Task: estimate the MACE-MPA-0 (machine-learned potential) result for the indium aluminum arsenide In3AlAs4 (space group Cm).
Answer: conventional cell volume 447.8 Å³, number of formula units Z 2 and volume per atom 27.99 Å³

Task: estimate the r2SCAN meta-GGA result for YZnGa (space group P-6m2).
Answer: unit cell volume 60.18 Å³ and number of atoms in the cell 3

Q: What does MACE-MPA-0 (machine-learned potential) give for the lanthanum nickel arsenide La2NiAs2 (space group I4/mmm)?
A: The unit-cell volume is 259.5 Å³ and the number of formula units Z is 2.

Q: What does r2SCAN+rVV10 give for CsI7Br12 (space group P-1)?
A: The unit cell volume is 831.2 Å³ and the number of formula units Z is 1.

Q: What does r2SCAN meta-GGA give for the Hf-Ru-Pd compound Hf3Ru2Pd (space group P4/mmm)?
A: The unit cell volume (6 atoms) is 103.8 Å³ and the volume per atom is 17.29 Å³.

Q: What does DFT (PBE) give for Pt2GeSi (space group P2_1/m)?
A: The volume of the conventional unit cell is 129.4 Å³ and the number of formula units Z is 2.

Task: estimate the r2SCAN+rVV10 result for the sodium barium thorium arsenide NaBa2ThAs3 (space group Cc).
Answer: volume of the unit cell (Z = 4) 838.0 Å³

Task: estimate the DFT (PBEsol) result for the rubidium potassium zinc antimonide RbKZn2Sb2 (space group P-3m1).
Answer: unit cell volume 187.5 Å³, number of atoms in the cell 6 and volume per atom 31.24 Å³